formula & space group & functional & remark & most imaginary phonon frequency [cm-1] & highest phonon frequency [cm-1] & highest longitudinal phonon frequency at gamma [cm-1] \\
\hline
SnY2F8 & C2/m & r2SCAN meta-GGA & has imaginary modes & -94 & 495 & 495 \\
MnIn2F4 & I4/mmm & r²SCAN+U & has imaginary modes & -112 & 465 & 427 \\
Sn2SrF11 & Cmmm & r2SCAN meta-GGA & has imaginary modes & -39 & 660 & 647 \\
VScZnO4 & C2/m & r²SCAN+U & has imaginary modes & -384 & 680 & 674 \\